Simulation summary

Compound & Space group & Functional & Result \\
\hline
GaZn$_3$Cu$_4$ & P4/mmm & DFT (r2SCAN) & median-to-maximum ratio of the plasma frequencies along the three principal axes 1; solar absorptance of a flat surface 23 %; visible light transmission (VLT) at 10 nm film thickness 31 %; LSPR quality factor −ε′/ε″ (λ = 633 nm) 0.35; reflectance (633 nm) 48 %; ΔR between polarizations at 633 nm 0 points \\
MoBa$_2$O$_4$ & I4/mmm & DFT (r2SCAN) & median-to-maximum ratio of the plasma frequencies along the three principal axes 0.17; solar absorptance of a flat surface 71 %; visible light transmission (VLT) at 10 nm film thickness 86 %; LSPR quality factor −ε′/ε″ (λ = 633 nm) 0.00; reflectance (633 nm) 24 %; mean imaginary relative permittivity ε″ due to interband transitions in the 800–2500 nm range 1.5 \\
Zn$_3$CuBa$_3$ & Imm2 & DFT (r2SCAN) & median-to-maximum ratio of the plasma frequencies along the three principal axes 0.91; solar absorptance of a flat surface 34 %; visible light transmission (VLT) at 200 nm film thickness 0.00 %; LSPR quality factor −ε′/ε″ (λ = 555 nm) 1.14; reflectance (555 nm) 67 %; ΔR between polarizations at 555 nm 14 points \\